First-principles data

Task: estimate the HSE06 with spin–orbit coupling result for electrons in Zn4OS3 (space group P-43m).
Answer: maximum PF/τ at 300 K 1.9 ×10¹⁰ W/(m K² s), maximum PF/τ at 600 K 5.2 ×10¹⁰ W/(m K² s) and maximum PF/τ at 900 K 9.9 ×10¹⁰ W/(m K² s)